Calculated properties

When Be2CuPt (space group No. 4) is calculated with DFT (r2SCAN), the E_f is -0.41 eV per atom.
We ran DFT (r2SCAN) on RuNb2B2 (space group No. 127) and found that its E_f is -0.68 eV per atom.
When FeCu4S10 (space group No. 12) is calculated with DFT (PBE), the E_f is -0.14 eV per atom.
We ran r²SCAN+rVV10 on Bi4PbHg3Cs2 (space group No. 99) and found that its E_f is -0.22 eV per atom.